r²SCAN gives Pd2AlSn (P21/c) (uniaxial [001] strain of -1.6%) a longest distance from Al to its first shell of neighbours of 3.051 Å and a mean transverse strain of 0.639 %.